Calculated properties

## BiAlSe₃ (Ama2, orthorhombic)
r2SCAN+rVV10 results
hole DOS mass mdh: 2.3 m0
effective density of states in the valence band at 300 K: 8.6e+19 cm^-3
ΔE(VB1–VB2): 0.22 eV

## HoCl2F (Immm)
r2SCAN+rVV10 results
hole DOS mass mdh: 4.8 m0
effective density of states in the valence band at 300 K: 2.7e+20 cm^-3
ΔE(VB1–VB2): 0.06 eV

## C₇H₉CuMo₃N₅O₁₀ (P2₁/m, monoclinic)
r2SCAN+rVV10 results
hole DOS mass mdh: 6.3 m0
effective density of states in the valence band at 300 K: 3.9e+20 cm^-3
energy separation to the next valence band of the same spin: 0.04 eV

## ThS₂Br₂ (P-1, triclinic)
r2SCAN+rVV10 results
hole DOS mass mdh: 5.0 m0
effective density of states in the valence band at 300 K: 2.8e+20 cm^-3
ΔE(VB1–VB2): 0.43 eV

## NaFeBr₃ (Ama2, orthorhombic)
r2SCAN+U+rVV10 results
hole DOS mass mdh: 10 m0
effective density of states in the valence band at 300 K: 8e+20 cm^-3
energy separation to the next valence band of the same spin: 0.04 eV

## C6H6MnN4S2 (P21/c)
r2SCAN+rVV10 results
hole DOS mass mdh: 13 m0
effective density of states in the valence band at 300 K: 1.2e+21 cm^-3
energy separation to the next valence band of the same spin: 0.00 eV

## NaH₂SeI (Pmma, orthorhombic)
r2SCAN+rVV10 results
hole DOS mass mdh: 2.0 m0
effective density of states in the valence band at 300 K: 7.1e+19 cm^-3
ΔE(VB1–VB2): 0.00 eV

## KNbOI4 (C2)
r2SCAN+rVV10 results
hole DOS mass mdh: 2.8 m0
effective density of states in the valence band at 300 K: 1.2e+20 cm^-3
ΔE(VB1–VB2): 0.19 eV